According to r2SCAN meta-GGA, tetragonal arsenic(V) oxide has a frequency of the strongest IR mode of 795 1/cm, an integrated molar absorption coefficient of the strongest IR band of 1605 km/mol, a summed IR intensity ΣI_IR of 5366 km/mol and a highest polar longitudinal optical phonon frequency of 956 1/cm. At the AM05 level, a (0 1 0)-oriented surface of Zn₃Hg₂S₂Te₃ in #44 (6.4 Å film) shows a surface IP of 4.61 eV. According to r2SCAN+rVV10, gold monochloride (AuCl) in #138 has an average volume per atom of 24.3 Å^3/atom. At the r2SCAN+rVV10 level, LaCaN in #129 shows a density of states at the Fermi energy of 0.44 per eV per atom. According to r2SCAN+rVV10 shifted to the HSE06 gap, Mo₃Se₂S₄ in #187 has a n(0) of 3.49, a high-frequency dielectric constant of 12.2, a 589 nm refractive index of 4.38, a long-wavelength birefringence of 0.808, a birefringence at 589 nm of 1.652 and a threshold energy for direct absorption of 1 per micrometer of 1.91 eV. At the r2SCAN meta-GGA level, BiAgPb in #186 (on the lattice of CdAgBi) shows a lowest optical-branch frequency at the BZ center (negative for an imaginary mode) of 45.25 1/cm. According to r2SCAN meta-GGA, SnCoS in #14 (at 300 K) has a lattice thermal conductivity along the a axis of 13 W/m-K, a κph ∥ b of 12 W/m-K and a lattice part of the thermal conductivity along c of 13 W/m-K. At the r2SCAN meta-GGA level, MgTiCu2 in Fm-3m shows a ⟨q_Bader⟩(Mg) of 1.57 e, a ⟨q_Bader⟩(Ti) of 1.26 e and a ⟨q_Bader⟩(Cu) of -1.41 e. According to HSE06 hybrid DFT, AgMnO2 in Cmcm has a calculated direct gap Eg^dir of 2.41 eV. According to r2SCAN+rVV10, Gd₂H₂ICl₃ in #156 has a ΔE to next VB (same spin) of 0.00 eV. At the r2SCAN+rVV10 level, trigonal Zr₅Te₆(10-11) grown on fcc Pt(100) shows an interface separation energy of 3.00 J m-2, a d_min (film–substrate) of 2.57 Å and a work function of Zr₅Te₆ minus that of Pt of -1.76 eV. At the r2SCAN + spin-orbit coupling level, Ca₄SrSe₅ in #12 shows a valence-band split-off energy of 0.40 eV, a SOC-induced valence-band spin splitting of 0.00 meV, a spin-splitting parameter α of the valence band of 0.00 eV Å, a magnitude of the conduction-band spin splitting of 0.00 meV and a spin-splitting coefficient αCB of 0.00 eV Å.